Computed values

r2SCAN with HSE06 band edges predicts that antisite sodium on the cadmium sublattice in Suzuki phase Na6CdCl8 (remark: further charges may be stable) has a number of unpaired electrons (q = 0) of 1 and a number of unpaired electrons (q = -1) of 0.00.

r2SCAN with HSE06 band edges gives indium on the zinc site in F6 Pt1 Zn1 [R-3] (remark: further charges may be stable) a number of unpaired electrons (q = +1) of 0.00 and a number of unpaired electrons (q = 0) of 1.

r2SCAN+rVV10 with HSE06 band edges predicts that a selenium self-interstitial in Ge1 K4 Se4 [P-43n] has a number of unpaired electrons (q = +2) of 0.00, a number of unpaired electrons (q = +1) of 1, a number of unpaired electrons (q = 0) of 0.00 and a number of unpaired electrons (q = -2) of 0.00.

r2SCAN with HSE06 band edges predicts that arsenic on the selenium site in Na2 Pt1 Se2 [Cmc21] (4a (0, 0.22, 0.5)) (remark: further charges may be stable) has a number of unpaired electrons (q = 0) of 1 and a number of unpaired electrons (q = -1) of 0.00.

r2SCAN with HSE06 band edges predicts that N on O's site in Zn2TiO4 [P4322] (site 8d at 0.02 0.26 0.25) has a number of unpaired electrons (q = +1) of 2, a number of unpaired electrons (q = 0) of 1 and a number of unpaired electrons (q = -1) of 0.00.

r2SCAN+rVV10 with HSE06 band edges gives Au vacancy in Au2(SeO3)2(SeO4) [Cmc21] a number of unpaired electrons (q = +1) of 0.00 and a number of unpaired electrons (q = -1) of 2.

r2SCAN with HSE06 band edges gives interstitial Cu in bixbyite In2O3 [Ia-3] a number of unpaired electrons (q = +3) of 2, a number of unpaired electrons (q = +2) of 1 and a number of unpaired electrons (q = +1) of 0.00.

r2SCAN+rVV10 with HSE06 band edges gives a strontium self-interstitial in rock-salt SrSe (remark: further charges may be stable) a number of unpaired electrons (q = +2) of 0.00 and a number of unpaired electrons (q = +1) of 1.